Calculated properties

When Ta4W3 (I4/mmm, tetragonal) is calculated with r²SCAN, the distance to the convex hull is 20 meV atom⁻¹, the cohesion energy is 8.04 eV atom⁻¹, the electronic density of states at the Fermi level N(E_F) is 0.82 per eV per atom, the bare electronic specific heat coefficient γ is 13.44 mJ/(mol K²), the density is 17.78 g/cc and the energy of formation including the spin-orbit interaction is -0.072 eV atom⁻¹.
We ran r²SCAN+U on Ba2Mn2O5 (Pbam) and found that its vibrational entropy at 50 K is 12.6 J/(mol K), its vibrational entropy at 100 K is 51.3 J/(mol K), its vibrational entropy at 200 K is 135.9 J/(mol K), its vibrational entropy at 298 K is 204.3 J/(mol K), its vibrational entropy at 600 K is 345.6 J/(mol K) and its vibrational entropy at 1000 K is 457.2 J/(mol K).
When AgZn4Ga (C2/c, monoclinic) is calculated with r²SCAN, the distance to the convex hull is 103 meV atom⁻¹, the cohesion energy is 1.86 eV atom⁻¹, the electronic density of states at the Fermi level N(E_F) is 0.25 per eV per atom, the bare electronic specific heat coefficient γ is 3.54 mJ/(mol K²) and the density is 7.67 g/cc.
We ran r²SCAN+rVV10 on Ta7Se12 (C2/m, monoclinic) and found that its distance to the convex hull is 0.0 meV atom⁻¹, its cohesion energy is 5.69 eV atom⁻¹, its electronic density of states at the Fermi level N(E_F) is 0.38 per eV per atom, its bare electronic specific heat coefficient γ is 17.1 mJ/(mol K²), its density is 9.18 g/cc and its energy of formation including the spin-orbit interaction is -0.913 eV atom⁻¹.
We ran r²SCAN+rVV10 on Y4PtTe2S (P2/m) and found that its distance to the convex hull is 40 meV atom⁻¹, its cohesion energy is 5.64 eV atom⁻¹, its electronic density of states at the Fermi level N(E_F) is 0.49 per eV per atom, its bare electronic specific heat coefficient γ is 9.36 mJ/(mol K²), its density is 6.66 g/cc and its energy of formation including the spin-orbit interaction is -1.686 eV atom⁻¹.
We ran r²SCAN on HfPdPtAu (I-4m2, tetragonal) and found that its distance to the convex hull is 10 meV atom⁻¹, its cohesion energy is 5.74 eV atom⁻¹, its electronic density of states at the Fermi level N(E_F) is 0.28 per eV per atom, its bare electronic specific heat coefficient γ is 2.64 mJ/(mol K²), its density is 16.96 g/cc and its energy of formation including the spin-orbit interaction is -0.856 eV atom⁻¹.
When ScCoC (P42/mmc) is calculated with r²SCAN, the distance to the convex hull is 42 meV atom⁻¹, the cohesion energy is 5.84 eV atom⁻¹, the electronic density of states at the Fermi level N(E_F) is 0.39 per eV per atom, the bare electronic specific heat coefficient γ is 2.73 mJ/(mol K²) and the density is 4.93 g/cc.
When Ti2NiAl (P4/mmm, tetragonal) is calculated with r²SCAN, the distance to the convex hull is 86 meV atom⁻¹, the cohesion energy is 4.78 eV atom⁻¹, the electronic density of states at the Fermi level N(E_F) is 0.61 per eV per atom, the bare electronic specific heat coefficient γ is 5.76 mJ/(mol K²) and the density is 5.11 g/cc.
When Ba3Sr2CaO6 (C2/m, monoclinic) is calculated with r²SCAN, the C_V at 50 K is 76 J/(mol K), the C_V at 100 K is 169 J/(mol K), the C_V at 200 K is 248 J/(mol K), the C_V at 298 K is 274 J/(mol K), the C_V at 600 K is 293 J/(mol K) and the C_V at 1000 K is 296 J/(mol K).
When PdPtAl (P63/mmc, hexagonal) is calculated with r²SCAN, the distance to the convex hull is 91 meV atom⁻¹, the cohesion energy is 5.27 eV atom⁻¹, the electronic density of states at the Fermi level N(E_F) is 0.22 per eV per atom, the bare electronic specific heat coefficient γ is 1.53 mJ/(mol K²), the density is 12.53 g/cc and the energy of formation including the spin-orbit interaction is -0.788 eV atom⁻¹.
We ran PBEsol+DMFT on MgVH6 (R-3m, rhombohedral) and found that its Sommerfeld constant is 19.240 mJ/(mol K²).
We ran r²SCAN+rVV10 on Hg4CdTe5 (P3m1, trigonal) and found that its distance to the convex hull is 8 meV atom⁻¹, its cohesion energy is 1.91 eV atom⁻¹, its electronic density of states at the Fermi level N(E_F) is 0.004 per eV per atom, its bare electronic specific heat coefficient γ is 0.09 mJ/(mol K²), its density is 7.42 g/cc and its energy of formation including the spin-orbit interaction is -0.236 eV atom⁻¹.
When pyrochlore In2Ir2O7 is calculated with r²SCAN, the distance to the convex hull is 42 meV atom⁻¹, the cohesion energy is 4.86 eV atom⁻¹, the electronic density of states at the Fermi level N(E_F) is 0.37 per eV per atom, the bare electronic specific heat coefficient γ is 9.6 mJ/(mol K²), the density is 9.62 g/cc and the energy of formation including the spin-orbit interaction is -1.333 eV atom⁻¹.
We ran PBEsol+DMFT on Sn2V2CGe3 (Pmm2) (on the lattice of Sn2Si2CGe3) and found that its Sommerfeld constant is 26.624 mJ/(mol K²).
When Y4ScIn (P21/m, monoclinic) is calculated with r²SCAN, the distance to the convex hull is 118 meV atom⁻¹, the cohesion energy is 3.95 eV atom⁻¹, the electronic density of states at the Fermi level N(E_F) is 0.82 per eV per atom, the bare electronic specific heat coefficient γ is 11.64 mJ/(mol K²) and the density is 4.78 g/cc.
When BaSrSi4 (C2221, orthorhombic) is calculated with r²SCAN, the distance to the convex hull is 13 meV atom⁻¹, the cohesion energy is 4.18 eV atom⁻¹, the electronic density of states at the Fermi level N(E_F) is 0.05 per eV per atom, the bare electronic specific heat coefficient γ is 0.66 mJ/(mol K²) and the density is 3.82 g/cc.